Calculated properties

Compound & Symmetry & Method & Result \\
\hline
AgLa$_{3}$GeSe$_{7}$ & P6$_{3}$ & DFT-HSE06 & calculated band gap 2.25 eV \\
rhombohedral MgCdHg$_2$Se$_4$ & R3m & PET-MAD-S 1.6+D3(BJ) (machine-learned potential) & formation enthalpy -0.67 eV/atom \\